Calculated properties

* Mg2Pt5Sn (space group Pbam): r²SCAN density of states at the Fermi energy 0.13 per eV per atom